| crystal | space group | method | remark | result |
|---|---|---|---|---|
| YbCd6 | I23 | revPBE | - | cell volume (168 atoms) 4116 Å³ |
| IrPdSi | F-43m | r2SCAN | - | unit-cell volume 178.2 Å³; number of formula units Z 4 |
| Sr2TiSnO6 | C2/m | rigid-ion Morse (force field) | doubtful | unit cell volume (Z = 2) 254.7 Å³ |
| CuCoF6 | Imma | r2SCAN+U | - | volume of the unit cell (Z = 4) 506.9 Å³ |